compound; symmetry; functional; remark; result
Co2RhAl3; P-3m1; PBE; -; "cell volume 74.34 Å³; number of formula units Z 1; volume per atom 12.39 Å³"
Nb3Pt; Fm-3m; r2SCAN; -; "cell volume (16 atoms) 273.9 Å³; volume per atom 17.12 Å³"
Pt4NiPd3Ge4; I-42m; PET-OMat-S (machine-learned potential); -; "volume of the conventional unit cell 369.8 Å³; number of atoms in the cell 24; volume per atom 15.41 Å³"
In5AlAs3Sb3; Amm2; MACE-MPA-0 (machine-learned potential); doubtful: this method may have relaxed the cell to another structure than the given one; "unit cell volume 626.2 Å³; number of atoms in the cell 24"
Ba2Pd4AuSn3; P-4m2; r2SCAN; -; cell volume (Z = 1) 241.3 Å³
ErCoGe2; Cmcm; r2SCAN; -; "unit-cell volume (Z = 4) 274.4 Å³; volume per atom 17.15 Å³"
antimony sulfide iodide; P3m1; optB86b-vdW; -; unit cell volume (3 atoms) 92.43 Å³
TaNb; Pm-3m; PBE; -; unit cell volume (2 atoms) 36.37 Å³